Computed values

Q: What does HSE give for Ba4SiAs4 in P-43n?
A: The computed least direct gap is 1.61 eV and the computed band gap with spin-orbit coupling is 1.55 eV.

Task: estimate the HSE result for RbInTe in P63mc.
Answer: computed least direct gap 1.50 eV

Q: What does G0W0 from r2SCAN give for LaRhO3 in Pnma (on the r2SCAN structure)?
A: The computed least direct gap is 1.62 eV.
Experiment gives it a band gap of 1.6 eV (perovskite, approximate value).

Q: What does optB86b-vdW give for SnSi2As3 in C2/m?
A: The computed least direct gap is 0.42 eV.

Q: What does r²SCAN give for barium carbonate in P-62m?
A: The computed least direct gap is 4.28 eV.

Task: estimate the HSE result for Ba2Ga2O5 in Imma.
Answer: computed least direct gap 2.78 eV and computed band gap with spin-orbit coupling 2.78 eV

Task: estimate the HSE result for Gd2GeI2 in P-3m1.
Answer: computed least direct gap 0.50 eV and computed band gap with spin-orbit coupling 0.42 eV

Q: What does HSE give for NaYVO4F in C2/m?
A: The computed least direct gap is 5.19 eV and the computed band gap with spin-orbit coupling is 5.17 eV.

Task: estimate the r2SCAN+rVV10 result for Fr2Sn3Te5 in C2/m.
Answer: computed least direct gap 0.36 eV, computed band gap with spin-orbit coupling 0.26 eV and computed least direct gap with spin-orbit coupling 0.32 eV

Task: estimate the HSE result for CuAlTeS in I212121.
Answer: computed least direct gap 1.77 eV and computed band gap with spin-orbit coupling 1.65 eV

Task: estimate the r2SCAN+U result for Rb2UBr5 in Pnma.
Answer: computed least direct gap 2.43 eV and computed band gap with spin-orbit coupling 2.29 eV

Task: estimate the HSE result for Mg3In2Sn3As8 in P-42m.
Answer: computed least direct gap 0.87 eV and computed band gap with spin-orbit coupling 0.77 eV

Q: What does HSE give for Sr3VN3 in Cmcm?
A: The computed least direct gap is 2.21 eV and the computed band gap with spin-orbit coupling is 1.82 eV.

Q: What does r²SCAN give for Gd3BiO3 in C2/m?
A: The computed least direct gap is 0.70 eV.

Task: estimate the HSE result for Ag3CdFe3F14 in R-3m.
Answer: computed least direct gap 1.72 eV

Q: What does GW (G0W0 from r2SCAN) give for Ag3TaS4 in P-43m?
A: The computed least direct gap is 3.70 eV, the quasiparticle weight at valence top is 0.76, the quasiparticle weight at conduction bottom is 0.81, the computed band gap with spin-orbit coupling is 2.85 eV and the computed least direct gap with spin-orbit coupling is 3.63 eV.